Calculated properties

Crystal & Symmetry & Theory & Result \\
\hline
Co2CrAl & P4/mmm & r2SCAN & energy above the ground-state hull 96 meV per atom; energy of cohesion 4.31 eV per atom; total DOS at the Fermi energy 0.59 per eV per atom; bare Sommerfeld coefficient 5.52 mJ/(mol K²); mass per unit volume 7.16 g/cm³ \\
Sc2AgIn & P4/mmm & r2SCAN & energy above the ground-state hull 12 meV per atom; energy of cohesion 3.75 eV per atom; total DOS at the Fermi energy 0.70 per eV per atom; bare Sommerfeld coefficient 6.64 mJ/(mol K²); mass per unit volume 6.12 g/cm³ \\
Ti$_4$Ga$_5$Al intermetallic & P4/m, #83 & r2SCAN & energy above the ground-state hull 8 meV per atom; energy of cohesion 4.15 eV per atom; total DOS at the Fermi energy 0.55 per eV per atom; bare Sommerfeld coefficient 12.9 mJ/(mol K²); mass per unit volume 6.10 g/cm³ \\
copper indium fluoride (Cu$_2$InF$_8$) & C2/m, #12 & r2SCAN & energy above the ground-state hull 41 meV per atom; energy of cohesion 3.65 eV per atom; total DOS at the Fermi energy 0.09 per eV per atom; bare Sommerfeld coefficient 2.4 mJ/(mol K²); mass per unit volume 4.90 g/cm³ \\
calcium manganese cobalt germanide (CaMnCoGe$_2$) & I-4m2, #119 & r2SCAN & energy above the ground-state hull 48 meV per atom; energy of cohesion 3.98 eV per atom; total DOS at the Fermi energy 0.32 per eV per atom; bare Sommerfeld coefficient 3.85 mJ/(mol K²); mass per unit volume 5.74 g/cm³ \\
lithium praseodymium germanide (LiPrGe) & P-62m, #189 & r2SCAN & energy above the ground-state hull 0.0 meV per atom; total DOS at the Fermi energy 0.02 per eV per atom; bare Sommerfeld coefficient 0.15 mJ/(mol K²); mass per unit volume 5.32 g/cm³ \\
Ru$_2$NbIn intermetallic & P4/mmm, #123 & r2SCAN & energy above the ground-state hull 38 meV per atom; energy of cohesion 5.69 eV per atom; total DOS at the Fermi energy 0.35 per eV per atom; bare Sommerfeld coefficient 3.28 mJ/(mol K²); mass per unit volume 10.54 g/cm³ \\
ScPd$_2$In$_4$ intermetallic & P4/mmm, #123 & r2SCAN & energy above the ground-state hull 19 meV per atom; energy of cohesion 3.69 eV per atom; total DOS at the Fermi energy 0.37 per eV per atom; bare Sommerfeld coefficient 6.09 mJ/(mol K²); mass per unit volume 8.33 g/cm³ \\
PdAl4Si & R-3m & r2SCAN & energy above the ground-state hull 28 meV per atom; energy of cohesion 4.16 eV per atom; total DOS at the Fermi energy 0.30 per eV per atom; bare Sommerfeld coefficient 4.20 mJ/(mol K²); mass per unit volume 3.84 g/cm³ \\
Pd6PtAu5 & Cmmm & r2SCAN & energy above the ground-state hull 30 meV per atom; energy of cohesion 4.02 eV per atom; total DOS at the Fermi energy 0.84 per eV per atom; bare Sommerfeld coefficient 23.9 mJ/(mol K²); mass per unit volume 15.75 g/cm³; E$_{form}$ (SOC) -0.081 eV per atom \\
Y6Pd2Ga & Immm & r2SCAN & energy above the ground-state hull 26 meV per atom; energy of cohesion 4.55 eV per atom; total DOS at the Fermi energy 0.69 per eV per atom; bare Sommerfeld coefficient 14.67 mJ/(mol K²); mass per unit volume 5.74 g/cm³ \\
PtCd$_4$ intermetallic & Im-3m, #229 & r2SCAN & energy above the ground-state hull 0.0 meV per atom; energy of cohesion 2.26 eV per atom; total DOS at the Fermi energy 0.23 per eV per atom; bare Sommerfeld coefficient 2.70 mJ/(mol K²); mass per unit volume 8.87 g/cm³; E$_{form}$ (SOC) -0.254 eV per atom \\
Hf$_2$Ru$_5$B$_2$As & P4/mbm, #127 & r2SCAN & energy above the ground-state hull 0.0 meV per atom; energy of cohesion 6.65 eV per atom; total DOS at the Fermi energy 0.30 per eV per atom; bare Sommerfeld coefficient 7.0 mJ/(mol K²); mass per unit volume 12.1 g/cm³; E$_{form}$ (SOC) -0.709 eV per atom \\
MnPd$_6$Cu intermetallic & P4/mmm, #123 & r2SCAN & energy above the ground-state hull 15 meV per atom; energy of cohesion 4.18 eV per atom; total DOS at the Fermi energy 0.93 per eV per atom; bare Sommerfeld coefficient 17.60 mJ/(mol K²); mass per unit volume 10.83 g/cm³ \\
Sr$_3$Ga$_2$ intermetallic & P4/mbm, #127 & r2SCAN & energy above the ground-state hull 57 meV per atom; energy of cohesion 2.57 eV per atom; total DOS at the Fermi energy 0.78 per eV per atom; bare Sommerfeld coefficient 9.20 mJ/(mol K²); mass per unit volume 3.86 g/cm³ \\
Mg4PtZn3 & P4/mmm & r2SCAN & energy above the ground-state hull 100 meV per atom; energy of cohesion 2.41 eV per atom; total DOS at the Fermi energy 0.31 per eV per atom; bare Sommerfeld coefficient 5.76 mJ/(mol K²); mass per unit volume 6.02 g/cm³; E$_{form}$ (SOC) -0.284 eV per atom \\